{"compound": "3R-tungsten(IV) selenide", "system": "p-type carriers", "method": "r2SCAN + spin-orbit coupling", "remark": "The undoped crystal's own electrons and holes change the coefficient by 10 μV/K or more up to 10¹⁸ per cm³ at 900 K, and the second set's often at heavier doping and lower temperature too. Those values hang on the gap, and on giving electrons and holes the same relaxation time. r2SCAN usually makes a gap too narrow. HSE06 gives these bands a gap of 1.36 eV", "highest power factor normalised by the relaxation time at 300 K [×10¹⁰ W/(m K² s)]": 9.2, "highest power factor normalised by the relaxation time at 600 K [×10¹⁰ W/(m K² s)]": 24, "highest power factor normalised by the relaxation time at 900 K [×10¹⁰ W/(m K² s)]": 39}
{"compound": "hexagonal SmCuSn", "space_group": "P63mc", "system": "p-type carriers", "method": "r2SCAN + spin-orbit coupling", "remark": "The undoped crystal's own electrons and holes change the coefficient by 10 μV/K or more up to 10²⁰ per cm³ at 300 K, up to 10²⁰ at 600 K and up to 10²¹ at 900 K, and the second set's often at heavier doping and lower temperature too. Those values, of which some even have their sign reversed, hang on the overlap, and on giving electrons and holes the same relaxation time. r2SCAN can close a real gap. In the DFT code and without spin-orbit coupling, HSE06 gives these bands no gap", "highest power factor normalised by the relaxation time at 300 K [×10¹⁰ W/(m K² s)]": 0.084, "highest power factor normalised by the relaxation time at 600 K [×10¹⁰ W/(m K² s)]": 1.2, "highest power factor normalised by the relaxation time at 900 K [×10¹⁰ W/(m K² s)]": 2.8}
{"compound": "monoclinic BaAgScS3", "space_group": "P21/m", "system": "p-type carriers", "method": "r2SCAN + spin-orbit coupling", "remark": "The undoped crystal's own electrons and holes change the coefficient by 10 μV/K or more up to 10¹⁸ per cm³ at 900 K, and the second set's often at heavier doping and lower temperature too. Those values hang on the gap, and on giving electrons and holes the same relaxation time. r2SCAN usually makes a gap too narrow. HSE06 gives these bands a gap of 1.66 eV", "highest power factor normalised by the relaxation time at 300 K [×10¹⁰ W/(m K² s)]": 6.0, "highest power factor normalised by the relaxation time at 600 K [×10¹⁰ W/(m K² s)]": 13, "highest power factor normalised by the relaxation time at 900 K [×10¹⁰ W/(m K² s)]": 17}
{"compound": "BiScTeO6", "space_group": "P-31c", "system": "holes", "method": "HSE06 + spin-orbit coupling", "highest power factor normalised by the relaxation time at 600 K [×10¹⁰ W/(m K² s)]": 24, "highest power factor normalised by the relaxation time at 900 K [×10¹⁰ W/(m K² s)]": 37}
{"compound": "BaMgS2", "space_group": "Pmmn", "system": "electrons", "method": "r2SCAN + spin-orbit coupling", "highest power factor normalised by the relaxation time at 900 K with a Seebeck coefficient of magnitude no less than 100 microvolts per K [×10¹⁰ W/(m K² s)]": 17}
{"compound": "rhombohedral thallium(I) hexafluoroarsenate", "space_group": "R-3", "system": "p-type carriers", "method": "HSE06 + spin-orbit coupling", "highest power factor normalised by the relaxation time at 300 K [×10¹⁰ W/(m K² s)]": 22, "highest power factor normalised by the relaxation time at 600 K [×10¹⁰ W/(m K² s)]": 28, "highest power factor normalised by the relaxation time at 900 K [×10¹⁰ W/(m K² s)]": 28}
{"compound": "cubic Ga7AlP8", "space_group": "F-43m", "system": "electrons as charge carriers", "method": "r2SCAN + spin-orbit coupling", "highest power factor normalised by the relaxation time at 300 K [×10¹⁰ W/(m K² s)]": 15, "highest power factor normalised by the relaxation time at 600 K [×10¹⁰ W/(m K² s)]": 56, "highest power factor normalised by the relaxation time at 900 K [×10¹⁰ W/(m K² s)]": 110}
{"compound": "monoclinic Cd2Zn2Te3Se", "space_group": "C2", "system": "electrons as charge carriers", "method": "r2SCAN + spin-orbit coupling", "highest power factor normalised by the relaxation time at 300 K [×10¹⁰ W/(m K² s)]": 1.2, "highest power factor normalised by the relaxation time at 600 K [×10¹⁰ W/(m K² s)]": 3.4, "highest power factor normalised by the relaxation time at 900 K [×10¹⁰ W/(m K² s)]": 6.5}